Simulation summary

HSE06 with r2SCAN's spin-orbit shift gives the 2D heterostructure SnS/In2Se3-tet a calculated lower sheet's gap of 1.50 eV and a calculated upper sheet's gap of 2.13 eV.

HSE06 gives N on O's site next to interstitial H in β-Ga2O3 (C2/m) a net spin moment (charge +3) of 1 μB, a net spin moment (charge +2) of 0 μB and a net spin moment (charge 0) of 0 μB.

MVS gives Tl4CdHgSi2Se8 (P-42m) (remark: doubtful) an extinction coefficient at 589 nm of 0.057.

r2SCAN+U gives IrV3O9 (C2/c) an electronic permittivity of 7.47, an ionic permittivity of 4.11, a refractive index of 2.73, a birefringence of 0.141, a reflectance below the gap of 0.215 and an electronic polarisability of 32.6 Å³ per formula unit.

r2SCAN predicts that InSn2S3 (Immm) has a resistivity times mean free path along worst axis of 39.2 ×10⁻¹⁶ Ω m².

r2SCAN with HSE06 band edges predicts that Ta2Co on InAlP2(001) (remark: this method failed its lab check) has an electron barrier of 1.11 eV and a hole barrier of 1.13 eV.

r2SCAN+rVV10 with HSE06 band edges predicts that V_Te in ordered Ga0.5Al0.5Te (P-6m2) (most favourable growth environment for this defect, position 2i, (x, y, z) = (2/3, 1/3, 0.14)) (remark: further charges may be stable) has a formation energy with Fermi level at valence band top (charge 0) of 1.94 eV and a formation energy with Fermi level at valence band top (charge -1) of 2.51 eV.

HSE06 predicts that S_C in Ti3AlC (R-3m) (1/7 substitution) has a density of states within about 0.4 eV of the Fermi level of 0.528 states/eV per atom.